Simulation summary

formula; case; method; remark; shift of the electron barrier (doped less clean) [eV]
Ru in place of Ni at the interface of NiSi(100) on Si(111); 1.3×10¹⁴ per cm²; r2SCAN meta-GGA; "an idealized interface; this method failed its lab check"; 0.10